Calculations on Rb2LiAlF6 (space group P63mc) with r²SCAN+rVV10 yield a cell volume of 264.6 Å³ and a number of atoms in the cell of 20.